Simulation summary

rSCAN gives Fe6CN2 (P-31m) a calculated energy band gap of 0.00 eV.
HSE06 gives BaCaO₂ (P4/mmm, No. 123) a calculated energy band gap of 3.49 eV.
r2SCAN gives MgBeSiO₄ (Pnma, No. 62) a r2SCAN electronic dielectric constant of 2.72.
r2SCAN with HSE06 band edges gives the point defect Hᵢ in BaAg₂MgV₂O₈ (P3̄, No. 147) (equilibrated with the crystal's decomposition phases) a ΔHf (EF = E_VBM + Eg/2) of 1.19 eV.
r2SCAN+rVV10 gives K2Ca3Br8 (C2/m) a me*[010] of 0.37 m0, an electron effective mass me* at 7° from c of 0.45 m0 and an effective mass of electrons at an angle of 7° to the normal of the (100) plane of 0.49 m0.
r2SCAN + SOC predicts that valence-band holes in BaLaAgS₃ (Cmcm, No. 63) has a S (300 K, doping 1e+18 cm⁻³) of 556 μV/K, a S (300 K, doping 1e+19 cm⁻³) of 363 μV/K, a S (300 K, doping 1e+20 cm⁻³) of 200 μV/K and a S (300 K, doping 1e+21 cm⁻³) of 80 μV/K.
r2SCAN+rVV10 predicts that monolayer MoSe2 on TaN(110) has an energy per unit area to separate the interface into unrelaxed slabs of 1.43 J/m^2, an interfacial separation d_int of 2.57 angstrom, a WF of the contact of 4.38 eV and a vacuum level with the sheet relative to that without it of -0.00760 eV.
r2SCAN predicts that V₃C (Pnma, No. 62) has an average volume of vanadium atoms by Bader partitioning of 10.9 Å³ and an average volume of carbon atoms by Bader partitioning of 10.9 Å³.
HSE06 + SOC predicts that chalcopyrite InGaSb₂ has an undoped a-axis Seebeck coefficient at 300 K of -523 μV/K, an undoped a-axis Seebeck coefficient at 600 K of -257 μV/K, an undoped a-axis Seebeck coefficient at 900 K of -199 μV/K, a thermopower S (undoped, c direction, 300 K) of -519 μV/K, a thermopower S (undoped, c direction, 600 K) of -254 μV/K and a thermopower S (undoped, c direction, 900 K) of -184 μV/K.
r2SCAN gives Ba₃MgRuIrO₉ (P3̄m1, No. 164) a K/G of 1.98, a longitudinal wave velocity of 5.25 km s⁻¹, a transverse elastic wave velocity vt of 2.88 km s⁻¹, an average sound velocity of 3.21 km s⁻¹, a Debye temperature of 400 K and a minimum lattice thermal conductivity κ_min of 1.1 W/(m K).
r2SCAN gives Fe substituting for Co (next to 6 Co) in TiTa3Co7Cu (P3m1) (1 in 21) (remark: doubtful) a N(E) within ~0.4 eV of EF of 1.071 states/eV per atom, a spin polarisation near the Fermi level of -9.60 %, a net spin magnetic moment per cell of 31.02 Bohr magnetons and a maximum site-projected spin moment of 2.570 Bohr magnetons.
r2SCAN predicts that AgCuGa4 (P4/mmm) has a N(E) within ~0.4 eV of EF of 0.285 states/eV per atom.
r2SCAN+U gives SmVO₃ (Pnma, No. 62) a Sm a-axis RMS displacement at 298 K of 0.064 angstrom, an rms vibrational amplitude of Sm in the b direction at 298 K of 0.066 angstrom, an rms displacement of Sm along c at 298 K of 0.069 angstrom, a V a-axis RMS displacement at 298 K of 0.056 angstrom, an rms vibrational amplitude of V in the b direction at 298 K of 0.056 angstrom and an rms displacement of V along c at 298 K of 0.057 angstrom.
r2SCAN with HSE06 band edges predicts that N on O's site in BaSrO2 (R-3m) has a zero-phonon energy for hole capture at a centre of charge -1 of 2.46 eV, a lattice relaxation energy for hole capture by the -1 charge state of 0.80 eV, a mean energy of the phonons coupled to hole capture by a centre of charge -1 of 36 meV, a lower bound on the Huang–Rhys factor S for hole capture in charge state -1 of 22.4, a classical NMP hole-capture barrier (initial charge state -1) of 0.86 eV and a peak emission energy Eem for hole capture at charge -1 (if radiative) of 1.66 eV.
r2SCAN predicts that La₃Al₂Si₄ (C2/m, No. 12) has an electronic density of states at the Fermi level N(EF) of 0.53 per eV per atom.
r2SCAN+rVV10 gives K₂TiSb₂S₆ (C2/m, No. 12) a formation energy of -1.02 eV/atom.
HSE06+D3 gives Si₂H₂Cl₄ (P2₁/c, No. 14) (under 4 GPa) (remark: without LO-TO splitting) a highest Γ-point phonon frequency of 2351 1/cm.
r2SCAN+rVV10 shifted to the HSE06 gap predicts that Sr₂SnSbP (P2₁/m, No. 11) has a calculated onset–gap separation (E_onset − E_gap) of 0.48 eV, a direct absorption edge (α = 10 μm⁻¹) of 2.04 eV, an absorption coefficient at 589 nm from direct transitions of 15 per μm and a limiting efficiency of a 0.5-micrometre-thick solar cell based on the direct absorption spectrum of 18.0 %.
PBEsol gives aluminum tetraoxycarbide (Cmc2₁, No. 36) (remark: without LO-TO splitting) a highest Γ-point phonon frequency of 892 1/cm.
r2SCAN+rVV10 gives an indium(101)/molybdenum mononitride (0001) (δ-MoN structure) stack a W_sep of 1.88 J/m^2, a Wad (capped at 2γ_metal) of 1.03 J/m^2, a Young–Dupré contact angle of 0 degrees and an equilibrium interface separation deq of 1.71 angstrom.
PBEsol predicts that half-Heusler NbFeBi (F4̄3m, No. 216) has a bulk modulus B0 of 164 GPa.
HSE06 predicts that Ag₄FeF₈ (C2/m, No. 12) has a calculated Eg (one spin channel) of 3.29 eV.
r2SCAN+rVV10 predicts that ZnGaSnSb₃ (Imm2, No. 44) (600 K) has an intragranular κ_lat along the a axis (grain size 100 nm) of 3.6 W/(m K), a b-axis κph within one 100 nm crystallite of 3.5 W/(m K) and a lattice thermal conductivity along the c axis within a single 100 nm grain of 2.1 W/(m K).
r2SCAN predicts that Ra₂BiIrO₆ (Fm3̄m, No. 225) has a magnetic moment per atom of 0.20 Bohr magnetons per atom.
r2SCAN gives Li₆Zn₃N₄ (P3m1, No. 156) a theoretical density of 3.82 g/cm^3, an energy relative to the most stable decomposition products of 21 meV/atom and a cohesion energy of 2.96 eV/atom.
r2SCAN+rVV10 predicts that Y₆FeIn₂ (P6̄2m, No. 189) has a N(E) within ~0.4 eV of EF of 0.815 states/eV per atom, a spin polarisation near the Fermi level of 25.47 % and a maximum site-projected spin moment of 2.656 Bohr magnetons.
r2SCAN gives SrAu₂P (I4̄m2, No. 119) an electronic density of states N(EF) with SO coupling of 0.49 per eV per atom.
r2SCAN+rVV10 predicts that C12H22Se2Si2 (P-1) has an electric field gradient (EFG) Vzz at silicon nuclei of 6.56 ×10²¹ V/m², a Si quadrupolar asymmetry parameter ηQ of 0.03, an electric field gradient (EFG) Vzz at selenium nuclei of -46.5 ×10²¹ V/m² and a Se quadrupolar asymmetry parameter ηQ of 0.86.
optB88-vdW gives BaSrSn4O6 (Amm2) a hole conductivity effective mass (directional harmonic mean) of 0.295 m0.
HSE06 gives Li₂VTeO₆ (Pnn2, No. 34) a calculated direct band gap of 2.58 eV and a calculated band gap with SOC of 2.54 eV.
r2SCAN+rVV10 predicts that Cs₂HfBr₄Cl₂ (C2/m, No. 12) has an electric field gradient (EFG) Vzz at cesium nuclei of 1.47 ×10²¹ V/m², a Cs quadrupolar asymmetry parameter ηQ of 0.98, an unsigned quadrupole coupling constant (QCC) of Cs of 0.122 MHz, a highest-frequency Cs NQR line of 0.023 MHz, an electric field gradient (EFG) Vzz at hafnium nuclei of -11.0 ×10²¹ V/m² and a Hf quadrupolar asymmetry parameter ηQ of 0.03.
r2SCAN shifted to the HSE06 gap gives Na2SiS3 (P21/c) a direct absorption edge (α = 1 μm⁻¹) of 4.71 eV, a calculated onset–gap separation (E_onset − E_gap) of 0.12 eV, a direct absorption edge (α = 10 μm⁻¹) of 4.95 eV, an absorption coefficient at 589 nm from direct transitions of 0.00 per μm and a limiting efficiency of a 0.5-micrometre-thick solar cell based on the direct absorption spectrum of 0.0 %.